Calculated properties

Calculations on Sn3GeSi2 [I-4m2] with r2SCAN yield a unit cell volume (12 atoms) of 332.2 Å³.
Calculations on Mg2Cd2HgSeTe4 [C2] with PBEsol yield a unit cell volume (20 atoms) of 649.8 Å³.
With PBEsol, we obtain for In4PAs3 [P3m1] a volume of the conventional unit cell of 219.8 Å³ and a number of formula units Z of 1.
With RPBE, we obtain for MgHgZn2O4 [Pm] a volume of the conventional unit cell (8 atoms) of 112.0 Å³.
Calculations on Al2CS [R-3m] with PET-MAD-S 1.6 (machine-learned potential) yield a volume of the conventional unit cell (hexagonal axes) of 143.2 Å³, a number of formula units Z of 3 and a volume per atom of 11.93 Å³.
With PBEsol, we obtain for TaTi3CN [Cm] a unit cell volume (12 atoms) of 152.9 Å³ and a volume per atom of 12.74 Å³.
Calculations on Ca2GaAl2 [C2/m] with PBEsol yield a cell volume (Z = 4) of 470.1 Å³.
With PBE+D3(BJ), we obtain for In8Se5S3 [P3m1] a cell volume of 445.2 Å³ and a number of formula units Z of 1.
Calculations on Cd2HgS2Se [I-4m2] with Stillinger-Weber (force field) yield a unit-cell volume (12 atoms) of 310.2 Å³.
With r2SCAN+rVV10, we obtain for Rb2AgBr3 [Pnma] a unit cell volume of 811.4 Å³ and a number of atoms in the cell of 24.
With r2SCAN, we obtain for LaCu4Zn2 [I4/mmm] a unit-cell volume (Z = 2) of 214.5 Å³.
Calculations on tungsten monophosphide (WP) [P-6m2] with LDA yield a cell volume of 28.11 Å³, a number of formula units Z of 1 and a volume per atom of 14.06 Å³.